Computed values

Calculations on K3AtBr2 (P-3m1) with r2SCAN with spin–orbit coupling yield a r2SCAN gap with the coupling of 2.86 eV.
Calculations on AlGaMo4C2 (P-6m2) with r²SCAN yield an interband ε2 (3 eV) of 20 and an interband ε2 (5 eV) of 8.3.
With r²SCAN, we obtain for SnGa14Zn (P4/mmm) a states at Fermi level with spin-orbit coupling of 0.36 per eV per atom.
Calculations on ZnZrS3O12 (R3c) with r²SCAN yield an electron effective mass of 4.50 m_e.